DFT results

Cu2GeTe3 (copper germanium telluride) [Cc]; HSE06; magnetic moment per atom 0.0 μ_B/atom
MgBeSbN3 [P21]; r2SCAN+rVV10; density ρ 4.79 g/cm3; decomposition energy (negative if stable) 133 meV per atom; cohesive energy Ec 4.36 eV/atom
PtZn2 [P4/mmm]; PBEsol; electrical resistivity due to phonon scattering at 300 K along the least resistive direction 4.14 uOhm cm; ρ_max/ρ_min over crystal directions 2.15; ρph(77 K) from Ziman's resistivity formula 0.98 uOhm cm; phonon-limited TCR at 300 K 0.35 % per K; electron momentum relaxation time at 300 K (Drude model) 17.4 fs; PBEsol plasma energy 7.47 eV
Rb2TaBr6 [Fm-3m]; r2SCAN+rVV10; degree of spin polarisation of a current flowing in the best direction 0.0 %; maximum altermagnetic splitting ΔE_max 0.00 eV; avg. altermagnetic splitting ΔE_avg 0.000 eV; energy of the lowest non-altermagnetic order relative to the lowest altermagnetic order -9.4 meV per magnetic atom
Al2Si2Sr3 [Immm]; r2SCAN; r2SCAN plasma frequency 2.34 eV; electrical resistivity of a square nanowire 8 nm wide at 300 K (r2SCAN) 49.2 uOhm cm; phonon-limited resistivity at 77 K from the Ziman formula (r2SCAN) 7.94 uOhm cm; temperature coefficient of the phonon-limited resistivity at 300 K in r2SCAN 0.37 % per K; Drude relaxation time at 300 K (r2SCAN) 15.9 fs; ρ_max/ρ_min over crystal directions 16.55
VRuSi [F-43m]; LDA; lowest zone-centre optic mode frequency (negative when imaginary) 211.7 cm^-1
GeSiO4 [C2221], neutral O vacancy (site 1 of 2), 24-atom cell, from the pure elements; revTPSS (remark: doubtful: it includes the strain energy of another functional's geometry); formation enthalpy 3.7 eV
LaI2 (lanthanum diiodide) [P-3m1]; r2SCAN+rVV10; density ρ 5.42 g/cm3; decomposition energy (negative if stable) 73 meV per atom; cohesive energy Ec 3.93 eV/atom; density of states at the Fermi level 0.72 per eV per atom